Computed values

formula, symmetry, system, theory, remark, result
AgInTeS, Cc, -, r²SCAN+rVV10, -, average phonon frequency of the Ag atoms 73 cm^-1; average phonon frequency of the In atoms 118 cm^-1; average phonon frequency of the Te atoms 109 cm^-1; average phonon frequency of the S atoms 244 cm^-1
USc2Ba3O9, No. 164, -, DFT (r2SCAN), -, ab-plane hole mass 1.5 mₑ; effective hole mass along the crystallographic c axis 2.5 mₑ
Ti2Sc2O7, No. 12, -, hybrid DFT (HSE06), -, net magnetic moment μ 0.0 μB per atom
TaWCu2, Pm, -, hybrid DFT (HSE06), -, mean atomic volume 14 Å³/atom
Na3OCl, Pm-3m, S on Cl's site, r²SCAN with HSE06 band edges, further charges may be stable, emission FWHM at room temperature for electron capture in charge state 0 0.58 eV
Ni3Rb2Se4, No. 70, -, DFT (r2SCAN), -, single-crystal elastic constant C11 64.8 GPa; single-crystal elastic constant C12 34.6 GPa; single-crystal elastic constant C13 10.9 GPa; single-crystal elastic constant C22 63.4 GPa; single-crystal elastic constant C23 9.8 GPa; single-crystal elastic constant C33 23.3 GPa
hexagonal PtSb(10-10) grown on cubic Ti3InN(100), -, -, r²SCAN+rVV10, -, work of separation (WoS) 1.97 J m⁻²; minimum atom–atom distance between film and substrate 2.55 angstrom; CPD 1.01 eV
Ni2HoGe2, No. 139, "(103) facet, terminated by Ni over Ge", DFT (r2SCAN), -, surface formation energy 1.2 J m⁻²
ZnBeSe2, Pmc21, -, DFT (r2SCAN), -, single-crystal elastic constant C11 125 GPa; single-crystal elastic constant C12 47.9 GPa; single-crystal elastic constant C13 33.4 GPa; single-crystal elastic constant C22 131 GPa; single-crystal elastic constant C23 36.2 GPa; single-crystal elastic constant C33 154 GPa
Tl3TiSb3S8, R-3m, -, r²SCAN+rVV10, -, dNN(Ti–S) 2.49 angstrom; dNN(Sb–S) 2.72 angstrom; dNN(Tl–S) 3.10 angstrom
In2Bi2Se5, No. 164, -, r²SCAN + SOC, "The undoped crystal's own electrons and holes change the coefficient by 10 μV/K or more up to 10²⁰ per cm³ at 300 K, up to 10²¹ at 600 K and up to 10²¹ at 900 K, and the second set's often at heavier doping and lower temperature too. Those values, of which some even have their sign reversed, hang on the overlap, and on giving electrons and holes the same relaxation time. r2SCAN can close a real gap. HSE06 gives these bands no gap", Seebeck coefficient at zero doping and 600 K with 1/τ(E) ∝ DOS(E) 4 uV/K; Seebeck coefficient at zero doping and 900 K with 1/τ(E) ∝ DOS(E) 2 uV/K
ZnSbI, Cmcm, -, HSE06+D3(BJ), -, calculated minimum direct band gap 1.176 eV; mh* (harmonic average over directions) 0.274 mₑ